First-principles data

monoclinic KS2Sb (#9)
functional: r²SCAN+rVV10
unit cell volume: 475.8 Å³
number of atoms in the cell: 16

hexagonal Al3PdTa2 (#194)
functional: r2SCAN
volume of the conventional unit cell (Z = 2): 184.6 Å³
volume per atom: 15.38 Å³

trigonal Co2CuTi3 (#164)
functional: PBEsol
unit cell volume (Z = 1): 78.47 Å³

orthorhombic O4PrSiTeY (#57)
functional: r2SCAN
volume of the conventional unit cell (32 atoms): 502.4 Å³
volume per atom: 15.70 Å³

tetragonal Cu2HfNbSi4 (#99)
functional: HSE06
volume of the conventional unit cell (8 atoms): 116.2 Å³

tetragonal Ag2GaSiSr (#107)
functional: r2SCAN
volume of the conventional unit cell: 209.7 Å³
number of atoms in the cell: 10

GaS2 (P-1)
functional: PET-OMAD-S+D3(BJ) (machine-learned potential)
remark: doubtful: it relaxed to a cell whose proportions differ from the given one's by over 8%
cell volume (Z = 2): 119.8 Å³
volume per atom: 19.97 Å³

In3GaTe2Se2 (P3m1)
functional: SevenNet-l3i5+D3(BJ) (machine-learned potential)
unit cell volume: 251.2 Å³
number of formula units Z: 1